Calculated properties

formula & space group & case & method & formation energy per atom [eV per atom] \\
\hline
Mg$_{5}$Pd & P4/mmm & - & r2SCAN & -0.25 \\
Sn$_{0.889}$Hf$_{0.111}$Se$_{2}$ & P$\bar{3}$m1 & random substitutional alloy & r2SCAN+rVV10 & -0.55 \\